Computed values

At the rev-vdW-DF2 level, WInN2 (space group P-6m2, no. 187) shows a unit-cell volume of 52.04 Å³, a number of atoms in the cell of 4 and a volume per atom of 13.01 Å³.
At the DFT-r2SCAN level, BaCaPd4Si4 (space group P4/nmm) shows a unit cell volume of 382.8 Å³, a number of atoms in the cell of 20 and a volume per atom of 19.14 Å³.
According to revPBE+D3(BJ), wurtzite BeO has a unit cell volume (4 atoms) of 27.57 Å³ and a volume per atom of 6.893 Å³.
At the SG4 level, SnZnZr6 (space group Pm-3, no. 200) shows a volume of the conventional unit cell (Z = 1) of 167.3 Å³.
At the r²SCAN+rVV10 level, PdK2H6 (space group Fm-3m, no. 225) shows a cell volume (Z = 4) of 522.7 Å³.
According to DFT (LDA), Ag (space group I4/mmm, no. 139) has a volume of the conventional unit cell of 32.35 Å³ and a number of atoms in the cell of 2.
At the DFT-r2SCAN level, TlNO3-III shows a unit cell volume (Z = 8) of 604.8 Å³.
According to r²SCAN+rVV10, Ga3AuCe (space group I4mm, no. 107) has a unit cell volume (10 atoms) of 198.7 Å³.
According to optB88-vdW, AgBr3 (space group R-3m, no. 166) has a unit cell volume (hexagonal axes, Z = 3) of 376.9 Å³.
At the DFT-r2SCAN level, ZnIrMg2O6 (space group R3, no. 146) shows a volume of the conventional unit cell (hexagonal axes, 30 atoms) of 313.5 Å³.
According to DFT-PBEsol, Zr3SiO (space group Cmcm) has a cell volume of 321.3 Å³, a number of atoms in the cell of 20 and a volume per atom of 16.07 Å³.
According to DFT-r2SCAN, Ga2IrNiCo2Mn2 (space group P-4m2, no. 115) has a conventional cell volume of 98.80 Å³, a number of atoms in the cell of 8 and a volume per atom of 12.35 Å³.